[PBEsol] tungsten titanium carbide WTiC (space group Cmmm, #65): volume of the unit cell (12 atoms) = 150.3 Å³, volume per atom = 12.52 Å³
[r2SCAN] elpasolite Rb2NaAlF6 (space group Fm-3m, #225): cell volume V (40 atoms) = 566.0 Å³, volume per atom = 14.15 Å³